orthorhombic Nb₂NiB₃ (Fmmm) was studied in r2SCAN meta-GGA, where its ε_2^inter(3 eV) equals 18 and its ε_2^inter(5 eV) equals 12. Ti4FeN2 (Cmcm) was studied in r2SCAN meta-GGA, where its ε_2^inter(0.5 eV) equals 41, its ε_2^inter(0.75 eV) equals 37, its ε_2^inter(1 eV) equals 30, its ε_2^inter(1.25 eV) equals 26, its ε_2^inter(1.5 eV) equals 25 and its ε_2^inter(2 eV) equals 23. Within r2SCAN meta-GGA, tetragonal La₂Ir₄GaSi₃ (P-4m2) is found to have an ε_2^inter(3 eV) of 13 and an ε_2^inter(5 eV) of 7.7. Within r2SCAN meta-GGA, hexagonal Y₃Mg₃RhCuAl (P-6) is found to have an ε_2^inter(0.5 eV) of 89, an ε_2^inter(0.75 eV) of 59, an ε_2^inter(1 eV) of 30, an ε_2^inter(1.25 eV) of 29, an ε_2^inter(1.5 eV) of 26 and an ε_2^inter(2 eV) of 18. Within r2SCAN meta-GGA, LaAuGaAl2 (Imm2) is found to have an ε_2^inter(3 eV) of 17 and an ε_2^inter(5 eV) of 7.5. monoclinic SrMg₂Cu₂ (C2/m) was studied in r2SCAN meta-GGA, where its ε_2^inter(3 eV) equals 5.2 and its ε_2^inter(5 eV) equals 2.4. BaAg2Sb2 (P4/nmm) was studied in r2SCAN+rVV10, where its ε_2^inter(0.5 eV) equals 31, its ε_2^inter(0.75 eV) equals 18, its ε_2^inter(1 eV) equals 8.4, its ε_2^inter(1.25 eV) equals 4.9, its ε_2^inter(1.5 eV) equals 3.7 and its ε_2^inter(2 eV) equals 10. orthorhombic La₂PbSb (Cmcm) was studied in r2SCAN+rVV10, where its ε_2^inter(0.5 eV) equals 18, its ε_2^inter(0.75 eV) equals 17, its ε_2^inter(1 eV) equals 15, its ε_2^inter(1.25 eV) equals 13, its ε_2^inter(1.5 eV) equals 11 and its ε_2^inter(2 eV) equals 14. Within r2SCAN meta-GGA, orthorhombic Y₂Mg₃Ag₉ (C222) is found to have an ε_2^inter(0.5 eV) of 92, an ε_2^inter(0.75 eV) of 48, an ε_2^inter(1 eV) of 43, an ε_2^inter(1.25 eV) of 33, an ε_2^inter(1.5 eV) of 23 and an ε_2^inter(2 eV) of 9.5. IrPdSi2 (Pmc21) was studied in r2SCAN meta-GGA, where its ε_2^inter(0.5 eV) equals 13, its ε_2^inter(0.75 eV) equals 20, its ε_2^inter(1 eV) equals 11, its ε_2^inter(1.25 eV) equals 10, its ε_2^inter(1.5 eV) equals 15 and its ε_2^inter(2 eV) equals 16. orthorhombic Ag₂Au₃Al (Cmmm) was studied in r2SCAN meta-GGA, where its ε_2^inter(3 eV) equals 4.9 and its ε_2^inter(5 eV) equals 4.1. Within r2SCAN meta-GGA, tetragonal SmGa₆ (P4/nbm) is found to have an ε_2^inter(3 eV) of 28 and an ε_2^inter(5 eV) of 6.3. cubic YAgZn₄ (F-43m) was studied in r2SCAN meta-GGA, where its ε_2^inter(0.5 eV) equals 73, its ε_2^inter(0.75 eV) equals 32, its ε_2^inter(1 eV) equals 18, its ε_2^inter(1.25 eV) equals 29, its ε_2^inter(1.5 eV) equals 40 and its ε_2^inter(2 eV) equals 23. Within r2SCAN meta-GGA, trigonal MnCuSb₂ (P-3m1) is found to have an ε_2^inter(3 eV) of 10 and an ε_2^inter(5 eV) of 7.3. monoclinic Y₂Zn₃Ga₂ (C2/m) was studied in r2SCAN meta-GGA, where its ε_2^inter(3 eV) equals 15 and its ε_2^inter(5 eV) equals 7.8. tetragonal Ca₈As₅P (I-4) was studied in r2SCAN+rVV10, where its ε_2^inter(3 eV) equals 10 and its ε_2^inter(5 eV) equals 9.0.